compound, symmetry, theory, result
K2Sm2USe6, C2/m, r²SCAN+rVV10, unit cell volume 704.0 Å³; number of formula units Z 2
D03 Fe3Ga, -, PET-OMat-S (machine-learned potential), volume of the conventional unit cell (16 atoms) 190.1 Å³